First-principles data

Crystal & Symmetry & Theory & Result \\
\hline
Sr2NaLaIr & #123 & r2SCAN-L & unit-cell volume 202.3 Å³; number of formula units Z 1 \\
KLi2As & #59 & PBEsol+D3 & unit-cell volume (8 atoms) 176.1 Å³; volume per atom 22.02 Å³ \\
La2Sc2BiSb & I4mm & r2SCAN+D3(BJ) & unit cell volume (12 atoms) 347.0 Å³ \\
Mg3Cd2HgTe6 & Cm & PBEsol & volume of the conventional unit cell 813.2 Å³; number of atoms in the cell 24 \\
CuPdF4 & #30 & r2SCAN+U & cell volume V (Z = 2) 149.9 Å³; volume per atom 12.49 Å³ \\
Ir4Tl4AlB & #12 & vdW-DF-cx & cell volume 355.6 Å³; number of atoms in the cell 20 \\
NiRhH & #156 & r²SCAN & conventional cell volume 27.00 Å³; number of formula units Z 1 \\
BaPt3As & #63 & PBEsol & cell volume V 396.7 Å³; number of formula units Z 4 \\
BaSbAsO6 & P-31m & OFR2 & unit cell volume (18 atoms) 264.0 Å³ \\
LaNiSb & P63/mmc & r²SCAN & unit cell volume 143.0 Å³; number of atoms in the cell 6; volume per atom 23.83 Å³ \\
HfZr2S6 & C2/m & PBEsol & cell volume (Z = 2) 395.7 Å³ \\
wurtzite InSb & #186 & CHGNet 0.3.0 (machine-learned potential) & cell volume V (4 atoms) 146.4 Å³; volume per atom 36.61 Å³ \\